Simulation summary

| compound | symmetry | method | remark | result |
|---|---|---|---|---|
| Mg16AuZr7O32 | P-1 | r2SCAN | - | magnetic moment 0.00 μB per formula unit |
| LaScNiP2 | P63mc | r2SCAN | - | total spin moment 0.00 μB per formula unit |
| V2O4F | Pmmn | r2SCAN | - | magnetic moment 0.00 μB/formula unit |
| CrFe2Ir | I-4m2 | r2SCAN | - | net magnetic moment 3.19 μB/formula unit |
| Cu2HgSiTeS3 | Cm | r2SCAN+rVV10 | - | magnetic moment 0.00 μB/formula unit |
| Pd5S | I4/m | r2SCAN | - | total spin moment per formula unit 0.00 μB |
| NiSe | P4/nmm | r2SCAN | - | net magnetic moment 0.00 μB per formula unit |
| CoRu2Ni | Cm | PBE | another spin order may be lower | magnetic moment 1.24 μB/formula unit |